Calculated properties

* CH5PO (space group P21/m): r2SCAN+D4 unit cell volume (Z = 2) 150.6 Å³, volume per atom 9.410 Å³
* HfMoCO (space group P3m1): PET-OMAD-S (machine-learned potential) unit cell volume 44.57 Å³, number of formula units Z 1
* CsLaZnTe3 (space group Cmcm): r2SCAN+rVV10 unit cell volume (Z = 4) 916.8 Å³
* Cs8Au2S3 (space group Cmmm): r2SCAN+rVV10 unit cell volume (Z = 2) 1151 Å³
* NbMoAs3 (space group Cm): PBEsol unit cell volume (Z = 4) 351.6 Å³
* CsRhSeS (space group R3m): r2SCAN+rVV10 unit cell volume (hexagonal axes, 12 atoms) 282.6 Å³
* Ga3AlN3As (space group P3m1): PBEsol unit cell volume (8 atoms) 107.5 Å³, volume per atom 13.44 Å³
* Pb2SSe (space group Amm2): rev-vdW-DF2 unit cell volume 218.8 Å³, number of atoms in the cell 8
* PbHg3Te4 (space group Cm): PBEsol unit cell volume (16 atoms) 598.8 Å³
* Y2Ni2O7 (space group Fd-3m): PBEsol unit cell volume (Z = 8) 933.8 Å³, volume per atom 10.61 Å³
* Ag4Sb (space group I4/m): r2SCAN unit cell volume (10 atoms) 189.9 Å³
* Co3Ni2Si10 (space group R-3m): MACE-MPA-0 (machine-learned potential) unit cell volume (hexagonal axes, Z = 3) 591.5 Å³
* Y4O4S3 (space group Amm2): r2SCAN unit cell volume (22 atoms) 372.0 Å³
* delafossite AgAlO2 (space group R-3m): r2SCAN unit cell volume (hexagonal axes, Z = 3) 131.9 Å³
* hawleyite (CdS): PET-OMAD-S+D3(BJ) (machine-learned potential) unit cell volume (Z = 4) 192.3 Å³
* SbTe4SI3 (space group P2_1/m): r2SCAN+D4 unit cell volume 653.8 Å³, number of formula units Z 2
* HfV3C4 (space group Pmm2): HSE06 unit cell volume 96.91 Å³, number of formula units Z 1, volume per atom 12.11 Å³
* UN (space group Fm-3m): vdW-DF-cx unit cell volume 112.4 Å³, number of formula units Z 4
* K2Pb2Te2Se (space group C2/m): r2SCAN+rVV10 unit cell volume (14 atoms) 546.7 Å³
* Zr4AgGa (space group I422): vdW-DF-C09 unit cell volume (12 atoms) 242.5 Å³
* Hf2Cu2Si2AsP (space group P4mm): LAK unit cell volume (8 atoms) 126.0 Å³
* VMo3 (space group Fm-3m): r2SCAN unit cell volume (Z = 4) 240.8 Å³, volume per atom 15.05 Å³
* HfMoGa (space group I4mm): PBEsol unit cell volume (6 atoms) 100.9 Å³, volume per atom 16.82 Å³
* CaSnC2O6 (space group R-3): r2SCAN unit cell volume (hexagonal axes, Z = 3) 396.1 Å³